ordered CaPtIn0.5Ga1.5 (space group Cm) was studied in DFT-r2SCAN, where its minimum platinum–gallium bond distance d_min equals 2.59 Å, its minimum platinum–indium bond distance d_min equals 2.74 Å and its minimum calcium–platinum bond distance d_min equals 2.88 Å.